Calculated properties

Formula  Space group  Case  Method  Remark  Result
α-AgSbS2  No. 15  -  r²SCAN + spin-orbit coupling  -  thermopower S (undoped, T = 900 K) -366 uV/K
V2MoWS8  No. 25  -  r²SCAN-L  -  computed band gap 0.00 eV
Sr3Ca7Pd4  No. 12  -  r2SCAN meta-GGA  -  average partial charge on strontium by Bader partitioning 1.17 e; average partial charge on calcium by Bader partitioning 0.97 e; average partial charge on palladium by Bader partitioning -2.57 e
CsRbK2Au2P2  No. 6  -  MS2  -  E_form -0.43 eV atom⁻¹
LaSeF  No. 187  -  r2SCAN meta-GGA  signs depend on the cell's orientation  piezoelectric coefficient d22 -10.4 pC/N
3R-NbS2  -  migration of the S vacancy, ion charge: -2, path: the easiest that leads in all three directions  r²SCAN+rVV10 on a learned potential's paths  -  E_m (3D) 2.74 eV
Rb2IrBr2F4  No. 139  -  r2SCAN meta-GGA  -  4p orbital population per Rb atom (occupied states) 6.0; occupied Rb 4p band center relative to the valence band maximum -9.87 eV; 5d orbital population per Ir atom (occupied states) 6.7; occupied Ir 5d band center relative to the valence band maximum -3.27 eV; 4p orbital population per Br atom (occupied states) 5.4; occupied Br 4p band center relative to the valence band maximum -2.05 eV
La2Si2O7  No. 12  As atom occupying a Si lattice site  HSE06 hybrid DFT  -  (−/+) defect level above the top of the valence band 3.61 eV; (−/+) defect level below the bottom of the conduction band 2.61 eV; (3−/−) defect level above the top of the valence band 5.45 eV; (3−/−) defect level below the bottom of the conduction band 0.77 eV
La3NOSeS  No. 8  -  DFT (PBEsol)  -  mean high-frequency relative permittivity 6.710; long-wavelength index of refraction (isotropic average) 2.590
KAgAl2Cl8  No. 148  -  r²SCAN+rVV10  -  formation energy relative to the convex hull 4 meV per atom; crystal binding energy relative to isolated atoms 3.61 eV atom⁻¹; mass density 2.64 g/cm³
anti-ReO3 Cu3N  -  -  r2SCAN meta-GGA  -  K/G 3.13; longitudinal sound velocity v_L 5.43 km/s; v_t 2.57 km/s; Debye velocity 2.89 km/s; Debye temp. 361 K; lower limit of lattice thermal conductivity 1.0 W/(m K)
CoPtNi2  No. 123  -  HSE06 hybrid DFT  doubtful: the cell isn't fully relaxed  electronic DOS in a window of about ±0.4 eV centered on the Fermi energy 0.279 states/eV per atom; spin polarization around the Fermi energy -36.96 %; Hill shear modulus 81.28 GPa; E_VRH 211.2 GPa; elastic tensor component C11 253.4 GPa; elastic tensor component C12 175.6 GPa
Mg4W2O9(100) surface  No. 15  Mg2O termination above 2 O and W2O2  r²SCAN+U  -  E_surf 1.27 J m⁻²
Ba3CaTi2O8  No. 164  -  r2SCAN meta-GGA  has imaginary modes; without LO-TO splitting  highest Γ-point phonon frequency 818 cm⁻¹
TlGaCr2O8  P-3m1  -  r2SCAN meta-GGA  -  V_zz at the Tl nucleus -8.72 ×10²¹ V/m²; (V_xx − V_yy)/V_zz at the Tl site 0.00; V_zz at the Ga nucleus -0.53 ×10²¹ V/m²; (V_xx − V_yy)/V_zz at the Ga site 0.00; unsigned quadrupole coupling constant (QCC) of Ga 2.19 MHz; highest nuclear quadrupole resonance frequency of gallium 1.09 MHz
Ti2AlC(0001) on a Cu2WS4(001) substrate  -  -  r²SCAN+rVV10  -  shortest film–substrate distance 2.35 Å; interfacial dipole 0.13 eV